Calculated properties

At the r2SCAN level, MnPdPt$_2$ intermetallic (space group P4/mmm, #123) shows an energy above hull of 0.0 meV/atom, a cohesive energy of 5.14 eV/atom, a states at Fermi level of 0.79 per eV per atom, an unenhanced Sommerfeld coefficient of 7.48 mJ/(mol K²), a density of 15.38 g/cm³ and a formation energy with spin-orbit coupling of -0.452 eV/atom.
According to PBEsol+DMFT, TaCo intermetallic (space group Pm$\bar{3}$m, #221) (on the lattice of VCo) has an electronic heat capacity coefficient γ of 8.880 mJ/(mol K²).
According to PBEsol+DMFT, ruthenium monophosphide (RuP) (space group Cmcm, #63) has an electronic heat capacity coefficient γ of 2.380 mJ/(mol K²).
At the PBEsol+DMFT level, Co$_7$Cu intermetallic (space group Fm$\bar{3}$m, #225) shows an electronic heat capacity coefficient γ of 190.80 mJ/(mol K²).
At the PBEsol+DMFT level, MnCo$_2$Sn$_4$ intermetallic (space group R$\bar{3}$m, #166) shows an electronic heat capacity coefficient γ of 15.183 mJ/(mol K²).
According to PBEsol+DMFT, RuAl$_2$ intermetallic (space group I4/mmm, #139) has an electronic heat capacity coefficient γ of 0.660 mJ/(mol K²).
According to r2SCAN, Ti$_2$PdZn$_3$ intermetallic (space group Fmmm, #69) has an energy above hull of 54 meV/atom, a cohesive energy of 3.33 eV/atom, a states at Fermi level of 0.69 per eV per atom, an unenhanced Sommerfeld coefficient of 9.78 mJ/(mol K²) and a density of 7.43 g/cm³.
As measured, MnAl (τ (L1_0), P4/mmm) has a density of 5.2 g/cm³. At the r2SCAN level, manganese aluminum (MnAl) (space group I4$_1$/amd, #141) shows an energy above hull of 37 meV/atom, a cohesive energy of 3.70 eV/atom, a states at Fermi level of 0.36 per eV per atom, an unenhanced Sommerfeld coefficient of 1.70 mJ/(mol K²) and a density of 4.88 g/cm³.
At the r2SCAN+rVV10 level, non-crystalline Al$_{0.33}$Si$_{0.31}$Hf$_{0.24}$Mg$_{0.12}$O$_{1.715}$ (remark: a learned potential made the glass) shows a vibrational entropy at 300 K of 1.90 k_B per atom and a zero-point energy of 87.5 meV/atom.
According to r2SCAN+U, RbFe2F6 (space group Pnma) has a vibrational entropy (50 K) of 30.6 J/(mol K), a vibrational entropy (100 K) of 85.5 J/(mol K), a vibrational entropy (200 K) of 181.8 J/(mol K), a vibrational entropy (298 K) of 254.7 J/(mol K), a vibrational entropy (600 K) of 399.6 J/(mol K) and a vibrational entropy (1000 K) of 511.2 J/(mol K).
According to r2SCAN, Ca$_2$Pd$_3$Cu intermetallic (space group R$\bar{3}$m, #166) has an energy above hull of 0.0 meV/atom, a cohesive energy of 4.02 eV/atom, a states at Fermi level of 0.36 per eV per atom, an unenhanced Sommerfeld coefficient of 5.10 mJ/(mol K²) and a density of 7.04 g/cm³.
At the r2SCAN level, CrPd8Au2 (space group C2/m) shows an energy above hull of 9 meV/atom, a cohesive energy of 4.02 eV/atom, a states at Fermi level of 1.10 per eV per atom, an unenhanced Sommerfeld coefficient of 28.6 mJ/(mol K²), a density of 12.8 g/cm³ and a formation energy with spin-orbit coupling of -0.099 eV/atom.
According to r2SCAN, La$_4$Cu$_4$O$_4$Se$_3$S (space group P4mm, #99) has an isochoric heat capacity (50 K) of 131 J/(mol K), an isochoric heat capacity (100 K) of 242 J/(mol K), an isochoric heat capacity (200 K) of 333 J/(mol K), an isochoric heat capacity (298 K) of 365 J/(mol K), an isochoric heat capacity (600 K) of 389 J/(mol K) and an isochoric heat capacity (1000 K) of 395 J/(mol K).
According to r2SCAN, Ti$_2$Zn intermetallic (space group Cmcm, #63) has an energy above hull of 31 meV/atom, a cohesive energy of 3.76 eV/atom, a states at Fermi level of 0.65 per eV per atom, an unenhanced Sommerfeld coefficient of 4.59 mJ/(mol K²) and a density of 5.56 g/cm³.
According to r2SCAN, ScAuZnAl intermetallic (space group F$\bar{4}$3m, #216) has an energy above hull of 65 meV/atom, a cohesive energy of 3.70 eV/atom, a states at Fermi level of 0.26 per eV per atom, an unenhanced Sommerfeld coefficient of 2.44 mJ/(mol K²), a density of 8.24 g/cm³ and a formation energy with spin-orbit coupling of -0.587 eV/atom.
At the r2SCAN level, CoPt$_3$ intermetallic (space group Cmmm, #65) shows an energy above hull of 25 meV/atom, a cohesive energy of 5.55 eV/atom, a states at Fermi level of 0.66 per eV per atom, an unenhanced Sommerfeld coefficient of 6.24 mJ/(mol K²), a density of 18.38 g/cm³ and a formation energy with spin-orbit coupling of -0.095 eV/atom.